Simulation summary

Mg₃₀CdFeO₃₂ [P4/mmm] / r2SCAN+U / net moment: 4.00 μB/formula unit
Fe₅Si₂S [I4/mmm] / DFT (r2SCAN) (remark: the magnetic order is undecided) / magnetic moment per formula unit: 9.15 μB
Na3HfF7 [Fmm2] / hybrid DFT (HSE06) / total magnetization per formula unit: 0.00 μ_B
Co₃NiCu₃ [Fmm2] / DFT (r2SCAN) (remark: another spin order may be lower) / net magnetic moment: 6.07 μB/formula unit
spinel CuCrTiS₄ [Imma] / DFT (r2SCAN) (remark: other calculations of this phase find no net moment) / total magnetization per formula unit: 2.99 μ_B
MnNi₁₄Pt [Amm2] / DFT (r2SCAN) / net magnetisation: 14.18 μB per formula unit
Cs₂NaFeClF₅ [I4mm] / DFT (r2SCAN) (remark: another spin order may be lower) / magnetic moment per formula unit: 5.0 μB
V₂Ru₃In [P4/mmm] / DFT (r2SCAN) (remark: the magnetic order is undecided) / magnetic moment: 0.74 μB/formula unit
RuAl₂ [I4/mmm] / DFT (r2SCAN) / magnetic moment: 0.00 μB per formula unit
TbNi₄As₂ [P4₂/mnm] / DFT (r2SCAN) (remark: 4f moments left out) / total magnetization per formula unit: 0.00 μ_B
LuIr₃B [Pm3̄m] / SCAN / total spin moment: 0.00 μB per formula unit
Sr₂(CO₃)(SeO₃) [Pm] / DFT (r2SCAN) / magnetic moment per formula unit: 0.00 μB